First-principles data

[CHGNet 0.3.0 (machine-learned potential)] rock-salt AgCl (Fm-3m): cell volume (8 atoms) = 176.6 Å³
[r2SCAN meta-GGA] Ag2PdCl6 (silver palladium chloride) (Pnnm, orthorhombic): cell volume (18 atoms) = 414.5 Å³
[r2SCAN+rVV10] ScSbF6 (Cc): cell volume = 478.7 Å³, number of atoms in the cell = 32
[r2SCAN meta-GGA] Sc6Ni5Cu (Cmmm): cell volume = 379.2 Å³, number of formula units Z = 2
[RPBE] full-Heusler Co2TiGa: cell volume = 203.7 Å³, number of atoms in the cell = 16
[r2SCAN meta-GGA] CdZn2Se3 (cadmium zinc selenide) (Cc, monoclinic): cell volume (24 atoms) = 590.4 Å³
[r2SCAN meta-GGA] magnesium carbodiimide (R-3m, rhombohedral): cell volume (hexagonal axes, Z = 3) = 130.3 Å³
[r2SCAN meta-GGA] LiCrHfSe4 (lithium chromium hafnium selenide) (P2/m, monoclinic): cell volume (7 atoms) = 155.3 Å³
[RPBE] cubic tripotassium antimonide: cell volume (Z = 4) = 669.9 Å³, volume per atom = 41.87 Å³
[HSE06 hybrid DFT] Ge5S4Te (C2/m, monoclinic): cell volume = 428.1 Å³, number of atoms in the cell = 20, volume per atom = 21.41 Å³
[DFT (PBE)] SnPbSi4Ge6 (C222, orthorhombic): cell volume = 594.4 Å³, number of formula units Z = 2, volume per atom = 24.77 Å³
[r2SCAN+U] CaW2O6 (C2/m): cell volume = 238.3 Å³, number of atoms in the cell = 18
[DFT (PBEsol)] CsFe2As2 (cesium iron arsenide) (I4/mmm, tetragonal): cell volume (10 atoms) = 207.5 Å³
[r2SCAN meta-GGA] Sr-Na-In-Hg compound SrNaInHg (P4/nmm, tetragonal): cell volume = 233.5 Å³, number of atoms in the cell = 8
[HSE06 hybrid DFT] Sc4PAsBi2 (P2/m, monoclinic): cell volume = 183.5 Å³, number of formula units Z = 1
[PET-OMAD-S (machine-learned potential)] Mo2SiGe3 (Cm): cell volume = 173.0 Å³, number of atoms in the cell = 12
[vdW-DF-C09] Ba2IrNiO6 (barium iridium nickel oxide) (Fm-3m, cubic): cell volume = 511.4 Å³, number of formula units Z = 4
[r2SCAN+U] Ba3Y2Fe3O12 (P1): cell volume (20 atoms) = 273.6 Å³
[DFT (PBEsol)] PtTe2 (Pa-3): cell volume = 286.2 Å³, number of atoms in the cell = 12
[r2SCAN meta-GGA] Nb3VSi2Sn2 (P-6m2, hexagonal): cell volume (16 atoms) = 296.3 Å³
[HSE06 hybrid DFT] MgAg2SnSe4 (magnesium silver tin selenide) (I-42m, tetragonal): cell volume = 441.2 Å³, number of atoms in the cell = 16
[r2SCAN meta-GGA] YAl2C2 (P-3m1): cell volume (Z = 1) = 63.95 Å³, volume per atom = 12.79 Å³
[r2SCAN meta-GGA] Pt2SeS (P-4m2, tetragonal): cell volume (4 atoms) = 80.44 Å³
[r2SCAN meta-GGA] Sc-W compound Sc2W (P4/nmm, tetragonal): cell volume = 1052 Å³, number of formula units Z = 16
[MACE-MPA-0 (machine-learned potential)] Sc2PbSb (scandium lead antimonide) (R-3m, rhombohedral): cell volume (hexagonal axes, 12 atoms) = 312.3 Å³, volume per atom = 26.03 Å³
[DFT (PBEsol)] Nb-Ru-Ir-Co compound NbRuIrCo (Pmmm, orthorhombic): cell volume = 54.21 Å³, number of atoms in the cell = 4
[r2SCAN meta-GGA] La2TeH4 (R-3m, rhombohedral): cell volume (hexagonal axes) = 352.1 Å³, number of atoms in the cell = 21
[optB88-vdW] ε-Ag3Sn (Pmmn): cell volume = 156.7 Å³, number of formula units Z = 2
[r2SCAN meta-GGA] YBeB3 (yttrium beryllium boride) (P4/mbm, tetragonal): cell volume (20 atoms) = 228.4 Å³, volume per atom = 11.42 Å³
[PET-OMat-S (machine-learned potential)] CrCoFe6Pt2Ni6 (Cm): cell volume (32 atoms) = 382.6 Å³
[r2SCAN meta-GGA] Hf2Mn (C2/m): cell volume (12 atoms) = 237.1 Å³, volume per atom = 19.76 Å³
[r2SCAN+U] HfVO4 (hafnium vanadium oxide) (C2/m, monoclinic): cell volume (24 atoms) = 311.5 Å³